DFT results

monoclinic ZrCr₂Na₃S₆ (C2/m)
functional: r²SCAN
distance between the nearest chromium and sulfur atoms: 2.46 angstrom
distance between the nearest zirconium and sulfur atoms: 2.55 angstrom
distance between the nearest sodium and sulfur atoms: 2.79 angstrom

orthorhombic TiMg₃O₅ (Pbam)
functional: r²SCAN
theoretical band gap: 2.40 eV

orthorhombic AgLi₄NI₂ (Immm)
functional: HSE06
lowest zone-center optical phonon frequency (negative if imaginary): 53.94 cm^-1

orthorhombic AgAsF₇ (Pnma), (011) facet, F termination above F
functional: r²SCAN
surface energy per unit area: 0.09 J/m2

rhombohedral Zn₂Ba₂CsF₉ (R3m)
functional: r²SCAN
energy separation ΔE to the next valence band: 0.00 eV

Sc8Ru2Ag (Imm2)
functional: r²SCAN
lightness in the CIE L*a*b* color space: 76
CIELAB red-green coordinate a*: 0.00
b* value: 1
C*_ab: 1

orthorhombic BiAu₂Sb (Pmmn)
functional: r2SCAN+rVV10
real permittivity ε′ at 633 nm: -10
absorptive part ε_2 of the complex permittivity for 633 nm light: 16

tetragonal SnIn₂Te₄ (I4̄), electron carriers
functional: HSE06 + SOC
Seebeck coefficient at 900 K and a carrier concentration of 1e+18 cm⁻³: -184 uV/K
Seebeck coefficient at 900 K and a carrier concentration of 1e+19 cm⁻³: -308 uV/K
Seebeck coefficient at 900 K and a carrier concentration of 1e+20 cm⁻³: -167 uV/K
Seebeck coefficient at 900 K and a carrier concentration of 1e+21 cm⁻³: -108 uV/K

monoclinic ZnAu₈Ti₂ (C2/m)
functional: r²SCAN
average QTAIM charge of Ti: 1.62 e
average QTAIM charge of Au: -0.49 e
average QTAIM charge of Zn: 0.67 e

tetragonal Pd₃Ni₄W (I4/mmm)
functional: r²SCAN
real permittivity ε′ at 633 nm: -7.7
absorptive part ε_2 of the complex permittivity for 633 nm light: 31

C32H26CuN8O10 (P-1)
functional: HSE06
maximum magnitude of the atomic-sphere moment μ(Cu): 0.74 μB

orthorhombic SnNa₂Br₅ (Cmcm)
functional: r2SCAN+rVV10
R(450 nm): 10 %
R(550 nm): 10 %
R(633 nm): 11 %
R(650 nm): 11 %

film of silica(001) [P4₃2₁2] on gallium nitride (112̄0) [P6₃mc]
functional: r2SCAN+rVV10
closest atomic contact across the interface: 1.74 angstrom

TeS (P63/mmc)
functional: HSE06
theoretical band gap: 0.00 eV

K2MgSnO4 (I-4)
functional: HSE06
theoretical minimum direct energy gap: 4.46 eV
crystallographic density D_x: 3.46 g/cc
energy relative to the most stable decomposition products: 32 meV atom⁻¹

SrSbAs (Pm)
functional: r2SCAN+rVV10
per-atom electron population of the occupied Sb(5s) states: 1.8
normalized first moment of the occupied Sb 5s projected density of states about E_F: -9.56 eV
per-atom electron population of the occupied Sb(5p) states: 3.7
normalized first moment of the occupied Sb 5p projected density of states about E_F: -3.03 eV
per-atom electron population of the occupied As(4s) states: 1.8
normalized first moment of the occupied As 4s projected density of states about E_F: -11.02 eV

cubic Ni₂Nb (Fd3̄m), biaxially strained by +0.8% in the (001) plane
functional: PBEsol
atomic volume: 12.6 Å^3/atom

triclinic C₂₄H₁₈N₆ (P1̄)
functional: r2SCAN+rVV10
per-atom electron population of the occupied C(2p) states: 2.7
C 2p-band center vs. VBM (occupied states): -5.45 eV
per-atom electron population of the occupied H(1s) states: 0.6
H 1s-band center vs. VBM (occupied states): -6.23 eV
per-atom electron population of the occupied N(2p) states: 3.5
N 2p-band center vs. VBM (occupied states): -4.86 eV

monoclinic ZnBaSbTe₄ (C2/m)
functional: r²SCAN
atomic volume: 38.1 Å^3/atom

columbite Nb₂MnO₆
functional: HSE06, on the structure from r2SCAN+U
electronic part of the relative permittivity (ε_el): 4.83

trigonal AlCuNiHf (P3̄m1)
functional: PET-OMat-S (machine-learned potential)
bulk modulus: 139 GPa

tetragonal ZnMg₂N₂ (I4/mmm)
functional: r²SCAN
electron eff. mass (ab plane): 0.46 mₑ
c-axis electron effective mass: 0.41 mₑ

orthorhombic Pd₆Si (Cmcm), (101) facet
functional: r²SCAN
work function Φ: 4.79 eV

Na3AsS3 (P213)
functional: r²SCAN
conduction-band density-of-states effective mass: 8.9 mₑ
effective density of states for electrons at T = 300 K: 6.7e+20 per cm³
energy separation between the two lowest conduction bands: 0.00 eV
hole mass: 9.9 mₑ
hole density-of-states effective mass: 19 mₑ
effective DOS N_v (T = 300 K): 2.1e+21 per cm³

orthorhombic NiCuSbS₄ (Imma)
functional: r²SCAN
EFG tensor eigenvalue V_zz for Cu: 0.78 ×10²¹ V/m²
electric field gradient asymmetry η at the copper nucleus: 0.92
Cu NQCC (absolute value): 4.17 MHz
highest-frequency Cu NQR line: 2.36 MHz
EFG tensor eigenvalue V_zz for Ni: 2.28 ×10²¹ V/m²
electric field gradient asymmetry η at the nickel nucleus: 0.16

tetragonal Zn₄Pt₂Rh (I4/mmm)
functional: PBEsol
lowest zone-center optical phonon frequency (negative if imaginary): 29.65 cm^-1
ab-plane electron-phonon resistivity at 300 K: 13.11 μΩ-cm
ρ_c (phonon-limited, 300 K): 4.880 μΩ-cm
electron-phonon coupling parameter: 0.247
300 K electron mean free path: 17.05 nm

cubic Ni₂Ti₄C (Fd3̄m)
functional: r²SCAN
EFG tensor eigenvalue V_zz for Ni: -0.14 ×10²¹ V/m²
electric field gradient asymmetry η at the nickel nucleus: 0.00
Ni NQCC (absolute value): 0.529 MHz
highest-frequency Ni NQR line: 0.265 MHz
EFG tensor eigenvalue V_zz for C: 0.02 ×10²¹ V/m²

Fe7Al3B8 (P6/mmm), elements: metals
functional: r²SCAN
E_form of the lowest-energy stoichiometric antisite pair: 0.77 eV

ZnPd2Cu (Fm-3m), +1.6% biaxial strain in the (110) plane, other dimensions held
functional: CHGNet 0.3.0 (machine-learned potential)
lowest zone-center optical phonon frequency (negative if imaginary): 93.85 cm^-1

Mn2Ge2O7 (C2/m)
functional: r2SCAN+U
theoretical band gap: 0.51 eV

RbLi(BH4)2 (Cmc21), electrons
functional: HSE06 + SOC
Seebeck coefficient at 900 K and a carrier concentration of 1e+18 cm⁻³: -585 uV/K
Seebeck coefficient at 900 K and a carrier concentration of 1e+19 cm⁻³: -387 uV/K
Seebeck coefficient at 900 K and a carrier concentration of 1e+20 cm⁻³: -198 uV/K
Seebeck coefficient at 900 K and a carrier concentration of 1e+21 cm⁻³: -57 uV/K

ZnTaO4 (P-1)
functional: HSE06
theoretical band gap: 4.39 eV